Simulation summary

- monoclinic Ca3Y2UN6 (C2/m): r2SCAN r2SCAN gap without the coupling 1.72 eV
- SrLuSi4N7 (P63mc): r2SCAN r2SCAN gap without the coupling 3.58 eV
- tetragonal magnesium carbodiimide (MgCN2) (I-42d): r2SCAN r2SCAN gap without the coupling 4.61 eV
- orthorhombic Li2TlF5 (Cmcm): r2SCAN r2SCAN gap without the coupling 3.57 eV
- monoclinic Na2CeS3 (C2/m): r2SCAN r2SCAN gap without the coupling 1.52 eV
- rhombohedral K2AgIn3F12 (R-3m): r2SCAN r2SCAN gap without the coupling 2.95 eV
- KTlZnCl6 (P312): r2SCAN r2SCAN gap without the coupling 2.83 eV
- CsRb2SrBr5 (Immm): r2SCAN r2SCAN gap without the coupling 4.50 eV
- hexagonal antiperovskite Ba3SbN: r2SCAN r2SCAN gap without the coupling 1.07 eV
- tetragonal Ga2AsSe4 (P4/nnc): r2SCAN r2SCAN gap without the coupling 1.77 eV
- CsBa2Br5 (P21/c): r2SCAN r2SCAN gap without the coupling 5.03 eV
- AuSbO4 (Cmmm): r2SCAN r2SCAN gap without the coupling 1.32 eV